First-principles data

MgCdO2 [Pmmn] was studied in DFT-PBEsol, where its lowest optical phonon frequency at Γ (imaginary shown as negative) equals 94.01 cm-1, its orientationally averaged electronic relative permittivity εr,∞ equals 4.831, its mean linear expansion coefficient α at 300 K equals 12.50 ppm/°C, its Gruneisen gamma at 300 K equals 1.835, its molar heat capacity at constant pressure and 300 K equals 85.28 J/(mol K) and its entropy at 298.15 K equals 88.44 J/(mol K).

Within DFT-PBEsol, InAlO₃ [R3c, No. 161] is found to have a lowest optical phonon frequency at Γ (imaginary shown as negative) of 145.0 cm-1, an orientationally averaged electronic relative permittivity εr,∞ of 4.213, a mean linear expansion coefficient α at 300 K of 5.633 ppm/°C, a Gruneisen gamma at 300 K of 0.994, a molar heat capacity at constant pressure and 300 K of 92.05 J/(mol K) and an entropy at 298.15 K of 80.10 J/(mol K).

Within DFT (LDA), MgPd₂Sb [Fm-3m, No. 225] is found to have a lowest optical phonon frequency at Γ (imaginary shown as negative) of 90.55 cm-1, a mean linear expansion coefficient α at 300 K of 18.78 ppm/°C, a Gruneisen gamma at 300 K of 3.078, a molar heat capacity at constant pressure and 300 K of 101.64 J/(mol K) and an entropy at 298.15 K of 167.48 J/(mol K).

GaSc₂In₂N₅ [C2/m, No. 12] was studied in PET-OMAD-S (machine-learned potential), where its lowest optical phonon frequency at Γ (imaginary shown as negative) equals 113.0 cm-1, its mean linear expansion coefficient α at 300 K equals 11.32 ppm/°C, its Gruneisen gamma at 300 K equals 2.163, its molar heat capacity at constant pressure and 300 K equals 207.8 J/(mol K) and its entropy at 298.15 K equals 212.0 J/(mol K).

Within DFT-PBEsol, CsCd4As3 [P4/mmm] is found to have a lowest optical phonon frequency at Γ (imaginary shown as negative) of 23.21 cm-1, a mean linear expansion coefficient α at 300 K of 23.48 ppm/°C, a Gruneisen gamma at 300 K of 1.360, a molar heat capacity at constant pressure and 300 K of 200.40 J/(mol K) and an entropy at 298.15 K of 376.56 J/(mol K).

BePbPAs [I2₁2₁2₁, No. 24] was studied in DFT-r2SCAN, where its lowest optical phonon frequency at Γ (imaginary shown as negative) equals 65.90 cm-1, its mean linear expansion coefficient α at 300 K equals 6.167 ppm/°C, its Gruneisen gamma at 300 K equals 0.747, its molar heat capacity at constant pressure and 300 K equals 86.56 J/(mol K) and its entropy at 298.15 K equals 115.72 J/(mol K).

Sr₂AuSb [Fm-3m, No. 225] was studied in DFT (LDA), where its lowest optical phonon frequency at Γ (imaginary shown as negative) equals 45.13 cm-1, its mean linear expansion coefficient α at 300 K equals 18.22 ppm/°C, its Gruneisen gamma at 300 K equals 1.824, its molar heat capacity at constant pressure and 300 K equals 101.00 J/(mol K) and its entropy at 298.15 K equals 201.08 J/(mol K).

Within PET-OMAD-S (machine-learned potential), TaAl3 [P4/mmm] is found to have a lowest optical phonon frequency at Γ (imaginary shown as negative) of 77.12 cm-1, a mean linear expansion coefficient α at 300 K of 17.33 ppm/°C, a CTE perpendicular to c at 300 K of 18.23 ppm/°C, an αc at 300 K of 15.51 ppm/°C, a Gruneisen gamma at 300 K of 2.407 and a molar heat capacity at constant pressure and 300 K of 94.44 J/(mol K). In experiments on TaAl3 (I4/mmm), the linear thermal expansion coefficient is 11.7 10⁻⁶/K.

tetragonal zirconium(IV) oxide (ZrO2) (P = 5 GPa) was studied in DFT-PBEsol, where its lowest optical phonon frequency at Γ (imaginary shown as negative) equals 144.6 cm-1, its mean linear expansion coefficient α at 300 K equals 8.599 ppm/°C, its CTE perpendicular to c at 300 K equals 7.753 ppm/°C, its αc at 300 K equals 10.29 ppm/°C, its Gruneisen gamma at 300 K equals 1.919 and its molar heat capacity at constant pressure and 300 K equals 56.85 J/(mol K). Experiment gives ZrO2 (tetragonal (Y-TZP), P42/nmc) at ambient pressure a linear thermal expansion coefficient of 10 10⁻⁶/K (ceramic, yttria-stabilised). Experiment gives ZrO2 (tetragonal, P42/nmc) at ambient pressure a linear thermal expansion coefficient of 10.5 10⁻⁶/K (ceramic, 303 to 873 K, Y2O3-stabilised (Y-TZP)), a linear thermal expansion coefficient of 11.4 10⁻⁶/K (along c, yttria-stabilised) and a heat capacity of 51.6 J/(mol K) (ceramic, 298 K).

Within DFT-PBEsol, Ti₂MoCu [Fm-3m, No. 225] is found to have a lowest optical phonon frequency at Γ (imaginary shown as negative) of 183.5 cm-1, a mean linear expansion coefficient α at 300 K of 8.329 ppm/°C, a Gruneisen gamma at 300 K of 1.559, a molar heat capacity at constant pressure and 300 K of 95.96 J/(mol K) and an entropy at 298.15 K of 119.24 J/(mol K).

Within DFT-r2SCAN, HgCd₂S₃ [I-4m2, No. 119] is found to have a lowest optical phonon frequency at Γ (imaginary shown as negative) of 29.50 cm-1, a mean linear expansion coefficient α at 300 K of 3.410 ppm/°C, a Gruneisen gamma at 300 K of 0.409, a molar heat capacity at constant pressure and 300 K of 139.86 J/(mol K) and an entropy at 298.15 K of 234.48 J/(mol K).

defect chalcopyrite CdAl2Te4 [I-4] was studied in PET-OMAD-S (machine-learned potential), where its lowest optical phonon frequency at Γ (imaginary shown as negative) equals 50.67 cm-1, its mean linear expansion coefficient α at 300 K equals 8.716 ppm/°C, its Gruneisen gamma at 300 K equals 0.611, its molar heat capacity at constant pressure and 300 K equals 165.27 J/(mol K) and its entropy at 298.15 K equals 284.13 J/(mol K).